First-principles data

* α-Zr (space group P63/mmc): HISS cell volume V 47.45 Å³, number of atoms in the cell 2
* monoclinic Cs3HoEr2S6 (space group C2/m): r²SCAN+rVV10 unit-cell volume (Z = 2) 673.0 Å³
* tetragonal V2Ag3Zn (space group P4/mmm): r²SCAN (remark: not the ground state; doubtful) unit-cell volume 91.66 Å³, number of formula units Z 1, volume per atom 15.28 Å³
* cubic ScPdSn (space group F-43m): rev-vdW-DF2 unit cell volume (Z = 4) 258.1 Å³
* FeCoNi2 (space group P-3m1): PBE cell volume V 44.27 Å³, number of formula units Z 1
* trigonal ScInGa2N4 (space group P3m1): PBEsol unit-cell volume (8 atoms) 104.8 Å³
* IrSe2 (space group P-3m1): PBE+D3(BJ) volume of the unit cell 58.31 Å³, number of formula units Z 1
* hexagonal Y2TiAu6 (space group P6/mmm): MACE-MPA-0 (machine-learned potential) conventional cell volume (9 atoms) 186.6 Å³, volume per atom 20.73 Å³
* ZnO: WC conventional cell volume 46.81 Å³, number of formula units Z 2
* triclinic Bi3SbGe2O10 (space group P1): r²SCAN conventional cell volume (16 atoms) 233.8 Å³, volume per atom 14.61 Å³
* monoclinic CuCd(SeO3)2 (space group P21/c): revTPSS cell volume (40 atoms) 579.2 Å³, volume per atom 14.48 Å³
* tetragonal SrLaNiCoO6 (space group I-4): r²SCAN unit cell volume 222.8 Å³, number of atoms in the cell 20
* tetragonal CaAgO2 (space group P4/mmm): PBEsol unit cell volume 52.76 Å³, number of atoms in the cell 4
* orthorhombic AgCuS (space group Cmcm): PET-OMAD-S (machine-learned potential) volume of the conventional unit cell (12 atoms) 211.4 Å³
* tetragonal SrNiGa3 (space group I4mm): PBEsol conventional cell volume 187.2 Å³, number of formula units Z 2
* cubic Ni3PbN (space group Pm-3m): r²SCAN volume of the unit cell 60.35 Å³, number of formula units Z 1, volume per atom 12.07 Å³
* orthorhombic Zr2Ni2Sn (space group Cmmm): SevenNet-l3i5 (machine-learned potential) volume of the unit cell (Z = 2) 177.2 Å³
* monoclinic MgZn5Se6 (space group Cm): PBEsol cell volume 551.2 Å³, number of formula units Z 2
* moissanite-6H (SiC): CHGNet 0.3.0 (machine-learned potential) unit-cell volume (Z = 6) 126.0 Å³
* tetragonal BaSr2Ti3O9 (space group P4/mmm): rigid-ion Morse (force field) conventional cell volume (15 atoms) 184.9 Å³
* rock-salt NaF: r²SCAN+rVV10 volume of the unit cell (8 atoms) 95.52 Å³, volume per atom 11.94 Å³
* DySH (space group P-6m2): PBEsol unit cell volume (3 atoms) 43.15 Å³, volume per atom 14.38 Å³
* rock-salt TaC (space group Fm-3m): PBEsol volume of the unit cell (8 atoms) 87.46 Å³
* orthorhombic Ti4VCN4 (space group Immm): MACE-MPA-0 (machine-learned potential) cell volume V (Z = 2) 188.6 Å³, volume per atom 9.431 Å³
* trigonal MgCd7S5Se3 (space group P3m1): SevenNet-0 (machine-learned potential) unit-cell volume (16 atoms) 435.8 Å³
* rhombohedral Pt3P7 (space group R-3): r²SCAN+rVV10 unit cell volume (hexagonal axes) 529.2 Å³, number of atoms in the cell 30
* monoclinic Sr2BiSbO2Te3 (space group Cm): PBEsol unit cell volume 485.3 Å³, number of formula units Z 2
* tetragonal La4TiTeSe2 (space group I4/mmm): PBEsol volume of the unit cell 468.4 Å³, number of atoms in the cell 16
* tetragonal MgNiPt2 (space group P4/mmm): r²SCAN unit cell volume (4 atoms) 56.20 Å³, volume per atom 14.05 Å³
* rhombohedral CBrAs (space group R3m): LDA volume of the conventional unit cell (hexagonal axes, 9 atoms) 224.3 Å³
* tetragonal Mg3Y2 (space group P4/mmm): MEAM (force field) unit cell volume 258.3 Å³, number of atoms in the cell 10
* tetragonal Ni6SnTeSe (space group I4mm): r²SCAN unit-cell volume (18 atoms) 258.8 Å³